Computed values

When As1 Fe2 Gd1 N1 (Cmcm) is calculated with r²SCAN, the volume is 14.3 Å^3/atom.

We ran r²SCAN on TaWB (P4/mbm) and found that its energy width of the hyperbolic regime is 0.00 eV, its CIELAB chroma C*<sub>ab</sub> is 1, its CIELAB lightness is 75, its a* (redness/greenness) is 1, its b* component in CIE L*a*b* color space is -1 and its lowest of the three principal plasma energies is 4.06 eV.

When F3 Fe1 Na1(001) surface (Cmcm) (top layer F, then Fe, from the bulk band edges) is calculated with r²SCAN+U, the surface ionization potential is 5.53 eV.

We ran r²SCAN+rVV10 with dielectric-dependent hybrid r²SCAN band edges on the cubic AlP (110)/cubic Si (110) interface (remark: this method missed its lab check) and found that its ΔE<sub>c</sub> (film relative to the substrate) is 0.16 eV.

When C<sub>7</sub>H<sub>4</sub>Cl<sub>2</sub>Se (P2<sub>1</sub>/m) is calculated with r²SCAN+D3(BJ)-ATM, the reciprocal of the direction-averaged inverse hole effective mass is 5.496 m_e.

When In<sub>0.67</sub>Sn<sub>0.33</sub>O<sub>1.67</sub> glass is calculated with r²SCAN+rVV10 (remark: a learned potential made the glass), the isochoric specific heat capacity from harmonic phonons at 100 K is 0.162 J g⁻¹ K⁻¹, the isochoric specific heat capacity from harmonic phonons at 150 K is 0.235 J g⁻¹ K⁻¹, the isochoric specific heat capacity from harmonic phonons at 200 K is 0.292 J g⁻¹ K⁻¹, the isochoric specific heat capacity from harmonic phonons at 250 K is 0.334 J g⁻¹ K⁻¹, the isochoric specific heat capacity from harmonic phonons at 300 K is 0.363 J g⁻¹ K⁻¹ and the isochoric specific heat capacity from harmonic phonons at 400 K is 0.401 J g⁻¹ K⁻¹.

We ran r²SCAN with HSE06 band edges on a S interstitial (S<sub>i</sub>) in Dy2 O1 S2 (P2<sub>1</sub>/c) (remark: further charges may be stable; 4f levels left out) and found that its (2+/0) level relative to the valence band maximum is 0.48 eV, its (2+/0) level's depth below the conduction band minimum is 3.06 eV, its (0/2-) level relative to the valence band maximum is 2.55 eV and its (0/2-) level's depth below the conduction band minimum is 1.00 eV.

We ran r²SCAN on Fe1 Sb3 Zr5(10-10) surface (P6<sub>3</sub>/mcm) (top layer 2 Sb, then 2 Zr) and found that its local magnetic moment of the topmost Fe atoms is 2.34 μB.

We ran r²SCAN on Au1 Ni6 Zn2 (C2/m) and found that its ρλ along the worst axis is 11.9 ×10⁻¹⁶ Ω m² and its spin polarization of the current is 66 %.

When a N interstitial (N<sub>i</sub>) in chalcopyrite BeGeN<sub>2</sub> is calculated with HSE06, the (2+/+) level relative to the valence band maximum is 0.46 eV, the (2+/+) level's depth below the conduction band minimum is 4.00 eV, the (+/0) level relative to the valence band maximum is 2.08 eV, the (+/0) level's depth below the conduction band minimum is 2.37 eV, the (0/-) level relative to the valence band maximum is 2.88 eV and the (0/-) level's depth below the conduction band minimum is 1.58 eV.

We ran r²SCAN on Hf3 Ni1 Sb2 Ti3 (P-62m) and found that its number of electrons in occupied 5s states per Sb atom is 1.4, its antimony 5s band centre (filled states only, Fermi level at zero) is -10.63 eV, its number of electrons in occupied 5p states per Sb atom is 3.7 and its antimony 5p band centre (filled states only, Fermi level at zero) is -3.97 eV.

We ran r²SCAN with HSE06 band edges on Ni incorporated on the Ga sublattice (NiGa) in Ga2 Se1 Si1 (I-42d) (remark: further charges may be stable) and found that its full width at half maximum of the emission band at 300 K for electron capture at charge 0 is 0.22 eV.

When Fe11 Pt5 (P4/mmm) is calculated with r²SCAN, the formation energy per atom is -0.20 eV atom⁻¹.

When As1 Cd2 Ge2 P3 (C2) is calculated with r²SCAN, the clamped-ion dielectric permittivity ε(∞) is 11.5, the lattice contribution to the permittivity ε<sub>latt</sub> is 2.42, the n is 3.40, the birefringence Δn is 0.043, the normal-incidence reflectance below the band gap is 0.297 and the electronic polarizability volume is 34.4 Å³ per formula unit.

We ran r²SCAN+U on Ba3La7Cr7Ti3O30 (P1) and found that its distance between the nearest titanium and oxygen atoms is 1.91 angstrom, its distance between the nearest chromium and oxygen atoms is 1.96 angstrom, its distance between the nearest lanthanum and oxygen atoms is 2.43 angstrom and its distance between the nearest barium and oxygen atoms is 2.66 angstrom.

We ran r²SCAN+rVV10 with HSE06 band edges on an In vacancy defect (VIn) in As4 In2 Mg1 Sn1 (I-42m) (defect formation energy minimized over growth conditions) (remark: further charges may be stable) and found that its charge-state +1 formation energy (E<sub>F</sub> at the VB maximum) is 1.70 eV, its charge-state 0 formation energy (E<sub>F</sub> at the VB maximum) is 2.52 eV, its charge-state -1 formation energy (E<sub>F</sub> at the VB maximum) is 3.38 eV, its charge-state -2 formation energy (E<sub>F</sub> at the VB maximum) is 4.26 eV and its charge-state -3 formation energy (E<sub>F</sub> at the VB maximum) is 4.99 eV.